Calculated properties

Calculations on LiAlSnS$_{4}$ [I$\bar{4}$] with BSE on r2SCAN yield a X-ray linear dichroism (XLD) at the sulfur K edge of 0.10 Mb and a Bethe-Salpeter exciton binding energy E$_{b}$ of the first S 1s absorption peak of 1.6 eV.